Computed values

[vdW-DF-cx] B3 BeSe: cell volume V = 137.8 Å³, number of atoms in the cell = 8, volume per atom = 17.22 Å³